monoclinic SrPdZrS3 [P2_1/m] | r2SCAN | ⟨q_Bader⟩(Sr) 1.52 e | ⟨q_Bader⟩(Pd) -0.12 e | ⟨q_Bader⟩(Zr) 2.07 e | ⟨q_Bader⟩(S) -1.16 e
monoclinic Li4SnIrO6 [C2] | r2SCAN | ⟨q_Bader⟩(Li) 0.91 e | ⟨q_Bader⟩(Sn) 2.48 e | ⟨q_Bader⟩(Ir) 1.66 e | ⟨q_Bader⟩(O) -1.30 e
Ta6Nb3Te2S3 [P21/m] | r2SCAN | ⟨q_Bader⟩(Ta) 0.41 e | ⟨q_Bader⟩(Nb) 0.96 e | ⟨q_Bader⟩(Te) -0.69 e | ⟨q_Bader⟩(S) -1.32 e
triclinic TiTa3(PO4)6 [P1] | r2SCAN+U | ⟨q_Bader⟩(Ti) 2.22 e | ⟨q_Bader⟩(Ta) 3.18 e | ⟨q_Bader⟩(P) 3.92 e | ⟨q_Bader⟩(O) -1.47 e
Pd5CdAs [P4/mmm] | r2SCAN | ⟨q_Bader⟩(Pd) -0.15 e | ⟨q_Bader⟩(Cd) 0.54 e | ⟨q_Bader⟩(As) 0.22 e
orthorhombic SrTbAl3O7 [Cmm2] | r2SCAN | ⟨q_Bader⟩(Sr) 1.65 e | ⟨q_Bader⟩(Tb) 2.26 e | ⟨q_Bader⟩(Al) 2.55 e | ⟨q_Bader⟩(O) -1.65 e
AcPdPt2Ga2 [P-3m1] | r2SCAN | ⟨q_Bader⟩(Ac) 1.81 e | ⟨q_Bader⟩(Pd) -0.27 e | ⟨q_Bader⟩(Pt) -1.34 e | ⟨q_Bader⟩(Ga) 0.57 e
triclinic Rb2GeSe3 [P-1] | r2SCAN+rVV10 | ⟨q_Bader⟩(Rb) 0.82 e | ⟨q_Bader⟩(Ge) 1.04 e | ⟨q_Bader⟩(Se) -0.89 e
rhombohedral strontium hexafluorosilicate [R-3m] | r2SCAN | ⟨q_Bader⟩(Sr) 1.79 e | ⟨q_Bader⟩(Si) 3.42 e | ⟨q_Bader⟩(F) -0.87 e
CH3EuO7S [P43] | r2SCAN+rVV10 | ⟨q_Bader⟩(Eu) 2.26 e | ⟨q_Bader⟩(H) 0.46 e | ⟨q_Bader⟩(C) 1.68 e | ⟨q_Bader⟩(S) 4.13 e | ⟨q_Bader⟩(O) -1.35 e
cubic Ag3NbTe4 [P-43m] | r2SCAN+rVV10 | ⟨q_Bader⟩(Ag) 0.04 e | ⟨q_Bader⟩(Nb) 1.32 e | ⟨q_Bader⟩(Te) -0.36 e
hexagonal SrIr3Sn2 [P6/mmm] | r2SCAN | ⟨q_Bader⟩(Sr) 1.45 e | ⟨q_Bader⟩(Ir) -0.92 e | ⟨q_Bader⟩(Sn) 0.66 e